Computed values

PdSe3Si (space group C2/m) / r2SCAN+rVV10 / unit cell volume 477.6 Å³ / number of atoms in the cell 20
CRh6Sc2 (space group Fm-3m) / r2SCAN+rVV10 / conventional cell volume 495.7 Å³ / number of formula units Z 4